First-principles data

rubidium lithium osmium oxide (RbLiOs2O8) in C2/m, #12 / r2SCAN / convex hull distance ΔE_hull: 35 meV/atom / cohesive energy (E_coh): 4.80 eV atom⁻¹ / ρ_calc: 4.93 g/cc / formation energy with SOC: -1.354 eV atom⁻¹
Ac3 Br1 N3 in R-3, #148 / r2SCAN+rVV10 / free-carrier plasma frequency: 2.17 eV / root-mean-square Fermi velocity: 3.83 ×10⁵ m/s / λ × ρ0: 41.8 ×10⁻¹⁶ Ω m² / ωp,min: 0.04 eV / ħω_p (max): 2.66 eV / ρλ product along the best axis: 27.9 ×10⁻¹⁶ Ω m²
Fm-3m NiSi2(111) on P63/mmc InGaO3(0001) / r2SCAN+rVV10 (remark: this method failed a lab check: work of separation) / ideal work of separation (W_sep): 1.71 J/m^2
Sr-Mg-La compound SrMg6La5, (001)-oriented film, t_film ≈ 8 Å, surface ∥ parent {110}_cubic, outermost La → Lu / PBEsol / calculated electronic band gap: 0.00 eV
orthorhombic Rb2PtS2(001) covered by B1 KF(100) / r2SCAN+rVV10 with HSE06 band edges / valence band offset of KF with respect to Rb2PtS2: -3.83 eV / conduction band offset of KF with respect to Rb2PtS2: 2.16 eV
Bi1 C2 Hf4 Sn1 in P-6m2, #187, neutral point defect O_i, 32 atoms per supercell, pure elements as reference / MACE-MPA-0 (machine-learned potential) / ΔEf: -2.61 eV
Ag3BiO3 in I41, Co on Bi's site, site 8b at 0.1 0.78 0.63 / r2SCAN with HSE06 band edges (remark: further charges may be stable) / zero-phonon line for hole capture in charge state -1: 1.38 eV / Franck–Condon relaxation energy on hole trapping by the -1 charge state: 0.41 eV / average vibrational quantum for hole capture by a center of charge -1: 51 meV / lower bound on the HR factor for hole capture at charge -1: 8.0 / classical NMP hole-capture barrier (initial charge state -1): 0.58 eV / emission maximum assuming radiative hole capture by a center of charge -1: 0.97 eV
Ca-La-Y-Rh compound CaLa2YRh in P4/mmm, #123 / r2SCAN / nearest-neighbour bond length d(La–Rh): 2.81 Å / nearest-neighbour bond length d(Y–Rh): 2.84 Å / nearest-neighbour bond length d(Ca–Y): 3.97 Å
silver tin antimonide (AgSnSb) in F-43m, #216, +2.25% [001] uniaxial strain, lateral dimensions fixed / r2SCAN / minimum optical phonon frequency ω_min at the Γ point (imaginary modes negative): 11.10 cm^-1
Cs1 S1 Se1 Y1 in P-3m1, #164 / r2SCAN+rVV10 / convex hull distance ΔE_hull: 4 meV/atom / cohesive energy (E_coh): 4.83 eV atom⁻¹ / ρ_calc: 4.58 g/cc
CaMoO4 in I41/amd / r2SCAN / mean Bader atomic volume of calcium: 11.8 Å³ / mean Bader atomic volume of molybdenum: 10.9 Å³ / mean Bader atomic volume of oxygen: 16.7 Å³
V-Zn-Cd-In compound VZnCd2In3 in C2/m, #12 / PBEsol / density of states within about 0.2 eV of the Fermi energy: 0.369 states/eV per atom
Ca-Pt-Cd compound CaPtCd in Pnma, #62 / r2SCAN / nearest-neighbour bond length d(Pt–Cd): 2.76 Å / nearest-neighbour bond length d(Ca–Pt): 3.05 Å
zinc platinum oxide (Zn3PtO5) in Pmn2_1, #31 / r2SCAN / calculated electronic band gap: 1.22 eV
Co-Ir-Zn compound CoIr6Zn in C2/m, #12 / r2SCAN / smallest iridium–iridium separation d_min: 2.64 Å / nearest-neighbour bond length d(Co–Ir): 2.67 Å / nearest-neighbour bond length d(Ir–Zn): 2.69 Å
CsCl-type tin telluride / PBEsol / density of states within about 0.2 eV of the Fermi energy: 0.692 states/eV per atom / mean Fermi velocity ⟨vF⟩: 8.121 10⁵ m/s
orthorhombic distrontium silicide in Pnma, #62 / r2SCAN / ρ_calc: 3.37 g/cc / E_hull (compound itself excluded from the hull): -35 meV/atom / cohesive energy (E_coh): 3.22 eV atom⁻¹
B3 Li1 N6 Sr4 in Im-3m, #229 / r2SCAN shifted to the HSE06 gap / static index of refraction (electronic only): 1.98 / electronic dielectric constant: 3.91 / refractive index at a wavelength of 589 nm: 2.03 / reciprocal dispersive power: 26 / direct absorption onset at α = 1 μm⁻¹: 4.52 eV / calculated blueshift of the absorption onset from the bandgap: 1.31 eV
Sn(SO3)2 in P21/c, electrons / r2SCAN + SOC / thermopower at 300 K for a doping level of 1e+18 cm⁻³: -542 μV K⁻¹ / thermopower at 300 K for a doping level of 1e+19 cm⁻³: -346 μV K⁻¹ / thermopower at 300 K for a doping level of 1e+20 cm⁻³: -164 μV K⁻¹ / thermopower at 300 K for a doping level of 1e+21 cm⁻³: -46 μV K⁻¹
potassium nickel manganese sulfide (K2NiMnS4) in Fddd, #70 / r2SCAN / largest spin magnetic moment in an atom-centered sphere: 2.75 μB
Ag3 Se1 Te5 Tl3 in Cm, #8 / PET-MAD-S 1.6 (machine-learned potential) / compression modulus: 44 GPa
Ba5 O21 Si8 in C2/c, #15 / r2SCAN / Ba 5p PDOS per atom integrated over occupied states: 5.9 / occupied Ba 5p band centre relative to the VBM: -10.09 eV / Si 3p PDOS per atom integrated over occupied states: 0.9 / occupied Si 3p band centre relative to the VBM: -4.47 eV / O 2p PDOS per atom integrated over occupied states: 5.2 / occupied O 2p band centre relative to the VBM: -2.51 eV
strontium scandium plutonium oxide (SrScPuO6) in P-31c, #163 / r2SCAN / shear elastic modulus: 37.7 GPa / E-modulus: 98.8 GPa / negative ratio of transverse to axial strain: 0.31 / ρ_calc: 5.73 g/cc / bulk modulus of elasticity: 76.1 GPa / universal anisotropy index A^U: 1.1
MgIn2Se2S2 in R-3m / r2SCAN+rVV10 / calculated smallest valence-to-conduction band separation at the same k-point: 1.61 eV